First-principles data

* Mg4TiN4 in P-1: r²SCAN gravimetric O2 uptake in the first step 23.9 %